Simulation summary

Formula	Theory	Decrease in E_coh on going to DMC [eV per atom]
PbFCl-type BaClF	derived from diffusion Monte Carlo on cohesion (with LDA's fixed nodes, against r²SCAN)	-0.02